Computed values

Mo3B4 (space group Immm)
functional: DFT-HSE06
unit cell volume (14 atoms): 132.5 Å³

Sc2CdGa (space group Immm)
functional: PET-OMAD-S (machine-learned potential)
unit cell volume (8 atoms): 157.0 Å³

GaSb (space group Fm-3m)
functional: DFT-r2SCAN
unit cell volume (Z = 4): 189.1 Å³

lithium metagermanate (space group Cmc21)
functional: DFT (LDA)
cell volume (24 atoms): 242.2 Å³

BaSrAlTaO6 (space group F-43m)
functional: DFT-HSE06
cell volume: 488.0 Å³
number of formula units Z: 4

Ni2AlO2(BO3) (space group Pbam)
functional: r²SCAN+U
volume of the conventional unit cell: 320.8 Å³
number of formula units Z: 4
volume per atom: 8.910 Å³

diamond cubic Si (space group Fd-3m)
functional: DFT-PBEsol
unit cell volume (8 atoms): 160.2 Å³
volume per atom: 20.03 Å³

Cs2NaAlCl6 (space group Fm-3m)
functional: DFT-PBEsol
unit cell volume: 1062 Å³
number of formula units Z: 4